crystal & space group & method & result \\
\hline
CaEr$_{2}$S$_{4}$ (calcium erbium sulfide) & Pnma & r²SCAN & unit cell volume 647.6 Å³; number of atoms in the cell 28 \\
Nb6Pt7 & R-3m & PET-OMat-S (machine-learned potential) & conventional cell volume (hexagonal axes, 39 atoms) 662.8 Å³; volume per atom 16.99 Å³ \\
wolframite-type nickel tungsten oxide & - & rev-vdW-DF2 & volume of the unit cell 127.2 Å³; number of formula units Z 2; volume per atom 10.60 Å³ \\
ZrGeSi$_{2}$O$_{8}$ & C2 & rigid-ion Morse (force field) & conventional cell volume (Z = 2) 386.7 Å³ \\
Sc$_{5}$Bi & Cmmm & SevenNet-0 (machine-learned potential) & unit-cell volume (12 atoms) 292.0 Å³ \\
Sc3Ru2Au & Cmmm & r²SCAN & unit cell volume (Z = 2) 205.5 Å³ \\
CaZn$_{2}$P$_{2}$ & P$\bar{3}$m1 & r²SCAN & cell volume (Z = 1) 94.97 Å³ \\
ScZr$_{2}$Rh$_{4}$Zn & R$\bar{3}$m & PET-MAD-S 1.6 (machine-learned potential) & unit-cell volume (hexagonal axes, 24 atoms) 390.0 Å³ \\
KB$_{3}$O$_{5}$ (potassium triborate) & P2$_{1}$/c & BEEF-vdW & unit-cell volume (108 atoms) 1361 Å³ \\
K$_{3}$IrF$_{6}$ & P2$_{1}$/c & r²SCAN & unit-cell volume 337.4 Å³; number of formula units Z 2 \\
CeSn$_{3}$ & Pm$\bar{3}$m & r²SCAN & unit-cell volume (Z = 1) 106.3 Å³ \\
TiAl (titanium monoaluminide) & P$\bar{6}$m2 & EAM (force field) & unit cell volume 35.23 Å³; number of atoms in the cell 2 \\